Calculated properties

Bi₂In₈Ir in #2 by r2SCAN => states at the Fermi level 0.36 per eV per atom
CoCuNiSe₄ in #74 by r2SCAN => states at the Fermi level 0.36 per eV per atom